{"compound": "Al3Pt4Y2Zn", "space_group": "No. 115", "method": "r2SCAN", "ε″ (interband, 3 eV)": 7.4, "ε″ (interband, 5 eV)": 7.7}